First-principles data

trigonal MnFe₂Co₄Pt₂ [P3m1] by rev-vdW-DF2 (remark: another spin order may be lower) => total magnetic moment 13.85 μB per formula unit
monoclinic Nb₃P₄ [C2/m] by r²SCAN+rVV10 => total magnetic moment 0.00 μB per formula unit
Sn2Ta2O7 [I-42d] by HSE06 => total magnetic moment 0.00 μB per formula unit
fluorite-type SrCl₂ by r2SCAN => total magnetic moment 0.00 μB per formula unit
CaGe2As2 [R-3m] by r²SCAN+rVV10 => total magnetic moment 0.00 μB per formula unit
tetragonal BaMnPF [P4/nmm] by HSE06 => total magnetic moment 0.00 μB per formula unit
trigonal Rb₃Ag₂NpBr₉ [P3̄m1] by r²SCAN+U => total magnetic moment 0.00 μB per formula unit
Ni2ZnSn [Fm-3m] by r2SCAN => total magnetic moment 0.00 μB per formula unit
beta-Mn₃Al₉Si by PBE => total magnetic moment 0.01 μB per formula unit
XeNO3F [P21/c] by r²SCAN+rVV10 => total magnetic moment 0.00 μB per formula unit
tetragonal AgReO₂F₄ [P4̄2₁m] by r²SCAN+rVV10 => total magnetic moment 0.00 μB per formula unit
rhombohedral In₃Zr₉N₁₀ [R3̄m] by r2SCAN => total magnetic moment 0.00 μB per formula unit
monoclinic NiPdO₃ [P2₁/c] by r2SCAN => total magnetic moment 0.00 μB per formula unit
tetragonal LiGdUF₈ [I4̄] by r²SCAN+U => total magnetic moment 5.00 μB per formula unit
La3NbSb5 [P-62m] by r2SCAN => total magnetic moment 0.00 μB per formula unit
AgCdGaTe3 [Cm] by r2SCAN => total magnetic moment 0.00 μB per formula unit